DFT results

* Pt2Al3 (space group P-3m1), -3% biaxial strain in the (0001) plane: DFT-PBEsol strain-induced change in total energy 27.06 meV atom⁻¹, average in-plane stress (tensile positive) -9.485 GPa